Calculated properties

Ni₂₀Sc₃B₆ (space group #225) by r²SCAN -> mean Bader charge (Sc) 1.57 e, mean Bader charge (Ni) -0.13 e, mean Bader charge (B) -0.35 e